[the study of adsorption in HSE06+D4 (starting from r2SCAN+rVV10's structures)] AgInHfS4 (P2/m), (001) surface: ΔE_ads(CO) at the HSE06-D4 level = -0.72 eV